Calculated properties

With r2SCAN+rVV10, we obtain for InCrSe₃ in Cmc2₁ a linear pressure coefficient of Eg of -69.0 meV/GPa, a theoretical volume deformation potential of the band gap aV of 2.34 eV, a theoretical slope of the minimum direct gap vs. ln(V/V0) of 1.78 eV, a volume dependence of the magnetic moment, ∂ln m/∂ln V of 0.25 and a B of 34.0 GPa.
Calculations on Ba5Y2Al2ZrO13 in P63/mmc with r²SCAN yield a linear pressure coefficient of Eg of 8.3 meV/GPa, a theoretical volume deformation potential of the band gap aV of -0.91 eV, a theoretical slope of the minimum direct gap vs. ln(V/V0) of -0.91 eV and a B of 110 GPa.
Calculations on Er2O2(CN2) in P-3m1 with r²SCAN (remark: 4f levels left out) yield a linear pressure coefficient of Eg of 13.6 meV/GPa, a theoretical volume deformation potential of the band gap aV of -1.90 eV, a theoretical slope of the minimum direct gap vs. ln(V/V0) of -2.10 eV and a B of 140 GPa.
Calculations on La₂MgNiO₆ in C2/m with r2SCAN+U yield a linear pressure coefficient of Eg of 13.8 meV/GPa, a theoretical volume deformation potential of the band gap aV of -2.30 eV, a theoretical slope of the minimum direct gap vs. ln(V/V0) of -2.68 eV and a B of 167 GPa.